Task: estimate the HSE06 result for interstitial H next to interstitial H in C in Fd-3m (remark: at or just beyond a band edge in HSE06).
Answer: (0/2+) level relative to the valence band maximum -0.10 eV and (0/2+) level's depth below the conduction band minimum 5.40 eV

Task: estimate the r2SCAN+D4 result for tetragonal CaSr₂ in I4/mmm, tetragonal (remark: doubtful).
Answer: average band velocity magnitude at EF 3.421 10⁵ m/s

Q: What does r2SCAN+rVV10 give for SnSbSe2 in P21/m?
A: The enthalpy of formation is -0.3 eV/atom.

Q: What does r²SCAN give for orthorhombic In₄IrRhSc₂ in Amm2, orthorhombic?
A: The unscreened Drude plasma frequency ħω_p is 4.12 eV, the lowest of the three principal unscreened plasma energies is 4.01 eV, the lowest plasmon energy ħω_pl is 12.97 eV, the fraction of incident sunlight absorbed by an opaque specimen is 45 %, the visible transmittance T_vis at a film thickness of 10 nm is 20 % and the hyperbolic spectral bandwidth Δ(ħω) is 0.00 eV.

Task: estimate the r²SCAN result for tetragonal LiSbTe₂ in P4mm, tetragonal.
Answer: mean atomic volume 30 Å^3/atom

Task: estimate the r2SCAN with HSE06 band edges result for antisite In on the Ca sublattice in orthorhombic CaIn₂S₄ (calcium indium sulfide) in Cccm, orthorhombic.
Answer: no-phonon line energy for electron trapping by the defect in charge state +1 1.61 eV, lattice relaxation energy for electron capture by the +1 charge state 0.89 eV, average phonon energy for electron capture in charge state +1 25 meV, classical electron capture barrier for charge state +1 0.15 eV, emission peak energy for radiative electron capture in charge state +1 0.72 eV and emission linewidth at room temperature for electron capture by the +1 charge state 0.53 eV

Task: estimate the r2SCAN+rVV10 result for RbBiS2 in R-3m.
Answer: G-modulus 25.2 GPa, Young's modulus E 63.5 GPa, negative ratio of transverse to axial strain 0.26, crystal density 5.25 g/cm3, bulk modulus (K) 44.4 GPa and universal elastic anisotropy (AU) 1.2

Task: estimate the r2SCAN+rVV10 result for tetragonal Ca₂BaSbP in P4mm, tetragonal (300 K).
Answer: frequency below which phonons contribute 50% of κL 39 cm⁻¹ and frequency below which phonons contribute 90% of κL 210 cm⁻¹

Q: What does HSE06 give for tetragonal Cu₂La₂SrO₆ in I4/mmm, tetragonal?
A: The theoretical E_gap is 2.9 eV.

Task: estimate the PET-OMat-S (machine-learned potential) result for rhombohedral Hg₇S₃SeTe₃ in R3m, rhombohedral (at the lattice parameters of Cd₇S₃SeTe₃) (remark: without LO-TO splitting).
Answer: highest phonon wavenumber at q = 0 (without LO–TO splitting) 258 cm⁻¹

Task: estimate the r²SCAN result for Sr2LuNbO6 in P21/c.
Answer: static k value 32

Q: What does MACE-MPA-0 (machine-learned potential) give for tetragonal AlBa₂O₃Cl in P4/nmm, tetragonal?
A: The mean atomic volume is 18 Å^3/atom.